{"compound": "AlSiCN", "space_group": "Pmc21", "method": "r²SCAN", "net magnetic moment [μB/formula unit]": 0.00}
{"compound": "SrTh2O4(O2)", "space_group": "P63/mmc", "method": "r²SCAN", "net magnetic moment [μB/formula unit]": 0.00}
{"compound": "MgHgAs4", "space_group": "C2", "method": "r²SCAN", "net magnetic moment [μB/formula unit]": 0.00}
{"compound": "CeOAt", "space_group": "P4/nmm", "method": "r²SCAN+rVV10", "net magnetic moment [μB/formula unit]": 0.00}
{"compound": "CoBe3Zn2", "space_group": "R-3m", "method": "r²SCAN", "net magnetic moment [μB/formula unit]": 0.00}
{"compound": "Ni6OF11", "space_group": "P1", "method": "r²SCAN+U", "net magnetic moment [μB/formula unit]": 0.00}
{"compound": "Li2HgSnTe4", "space_group": "I-42m", "method": "r²SCAN+rVV10", "net magnetic moment [μB/formula unit]": 0.00}
{"compound": "NiPdO3", "space_group": "R-3", "method": "r²SCAN+U", "net magnetic moment [μB/formula unit]": 0.00}
{"compound": "PbSiTeO6", "space_group": "P312", "method": "r²SCAN", "net magnetic moment [μB/formula unit]": 0.00}
{"compound": "L12 FePd3", "method": "PBE", "net magnetic moment [μB/formula unit]": 4.32}
{"compound": "NaU(SO4)2·H2O", "space_group": "P3221", "method": "r²SCAN+U", "net magnetic moment [μB/formula unit]": 3.0}
{"compound": "Ba3SrFe2S9", "space_group": "P3m1", "method": "WC", "remark": "not the ground state", "net magnetic moment [μB/formula unit]": 0.06}
{"compound": "Na2AgSn2", "space_group": "I41/a", "method": "r²SCAN", "net magnetic moment [μB/formula unit]": 0.00}
{"compound": "IrMn3Ag2", "space_group": "Pm", "method": "r²SCAN", "remark": "another spin order may be lower", "net magnetic moment [μB/formula unit]": 3.95}
{"compound": "AgRuO3", "space_group": "R-3", "method": "r²SCAN", "net magnetic moment [μB/formula unit]": 0.00}
{"compound": "CrFe3As3", "space_group": "Cc", "method": "r²SCAN+rVV10", "remark": "the magnetic order is undecided", "net magnetic moment [μB/formula unit]": 0.00}